DFT results

formula, space group, theory, remark, result
Li4NH (lithium nitride hydride), I4_1/a, r2SCAN meta-GGA, -, vibrational entropy S_vib at T = 50 K 1.8 J/(mol K); vibrational entropy S_vib at T = 100 K 11.4 J/(mol K); vibrational entropy S_vib at T = 200 K 43.2 J/(mol K); vibrational entropy S_vib at T = 298 K 76.8 J/(mol K); vibrational entropy S_vib at T = 600 K 159.6 J/(mol K); vibrational entropy S_vib at T = 1000 K 230.4 J/(mol K)
CrBe2, P63/mmc, r2SCAN meta-GGA, -, isochoric heat capacity CV at T = 50 K 1.8 J/(mol K); isochoric heat capacity CV at T = 100 K 12.6 J/(mol K); isochoric heat capacity CV at T = 200 K 36.0 J/(mol K); isochoric heat capacity CV at T = 298 K 51.3 J/(mol K); isochoric heat capacity CV at T = 600 K 67.5 J/(mol K); isochoric heat capacity CV at T = 1000 K 72.0 J/(mol K)
CuSe2O5 (copper diselenite), C2/c, r2SCAN+rVV10, -, vibrational entropy S_vib at T = 50 K 19.2 J/(mol K); vibrational entropy S_vib at T = 100 K 54.4 J/(mol K); vibrational entropy S_vib at T = 200 K 121.6 J/(mol K); vibrational entropy S_vib at T = 298 K 176.8 J/(mol K); vibrational entropy S_vib at T = 600 K 295.2 J/(mol K); vibrational entropy S_vib at T = 1000 K 392.0 J/(mol K)
Zr4CaS8, C2/m, r2SCAN meta-GGA, -, energy above the hull (EAH) 14 meV per atom; cohesive energy per atom 5.64 eV per atom; electronic density of states at the Fermi level N(EF) 0.40 per eV per atom; Sommerfeld parameter γ from the bare DOS at EF 12.2 mJ/(mol K²); mass density 3.47 g cm⁻³
B28C3, P1, "r2SCAN, harmonic, at constant volume", -, harmonic heat capacity CV at 298 K (r2SCAN) 335 J/(mol K)
NiCo2, I4/mmm, PBEsol+DMFT, -, γ 56.55 mJ/(mol K²)
Al3Pd2Ba, Cmcm, r2SCAN meta-GGA, -, energy above the hull (EAH) 0.0 meV per atom; cohesive energy per atom 4.24 eV per atom; electronic density of states at the Fermi level N(EF) 0.40 per eV per atom; Sommerfeld parameter γ from the bare DOS at EF 5.70 mJ/(mol K²); mass density 5.90 g cm⁻³
ScZr4Ti, C2/c, r2SCAN meta-GGA, -, energy above the hull (EAH) 97 meV per atom; cohesive energy per atom 5.16 eV per atom; electronic density of states at the Fermi level N(EF) 1.06 per eV per atom; Sommerfeld parameter γ from the bare DOS at EF 14.94 mJ/(mol K²); mass density 5.62 g cm⁻³
AlSrGeF, P4/nmm, r2SCAN meta-GGA, -, isochoric heat capacity CV at T = 50 K 22.8 J/(mol K); isochoric heat capacity CV at T = 100 K 55.2 J/(mol K); isochoric heat capacity CV at T = 200 K 83.2 J/(mol K); isochoric heat capacity CV at T = 298 K 91.6 J/(mol K); isochoric heat capacity CV at T = 600 K 97.6 J/(mol K); isochoric heat capacity CV at T = 1000 K 98.8 J/(mol K)
"non-crystalline SiON (38.6 at.% Si, 30.1 at.% O and 31.3 at.% N)", -, r2SCAN+rVV10, a learned potential made the glass, vibrational entropy at 300 K 1.38 k_B per atom; zero-point energy 109 meV per atom
Ga3Ni4Mg, R-3m, r2SCAN meta-GGA, -, energy above the hull (EAH) 24 meV per atom; cohesive energy per atom 3.96 eV per atom; electronic density of states at the Fermi level N(EF) 0.41 per eV per atom; Sommerfeld parameter γ from the bare DOS at EF 7.68 mJ/(mol K²); mass density 7.93 g cm⁻³
PdSrO3, Cmcm, r2SCAN meta-GGA, -, vibrational entropy S_vib at T = 50 K 4.5 J/(mol K); vibrational entropy S_vib at T = 100 K 21.0 J/(mol K); vibrational entropy S_vib at T = 200 K 60.5 J/(mol K); vibrational entropy S_vib at T = 298 K 95.5 J/(mol K); vibrational entropy S_vib at T = 600 K 171.5 J/(mol K); vibrational entropy S_vib at T = 1000 K 232.5 J/(mol K)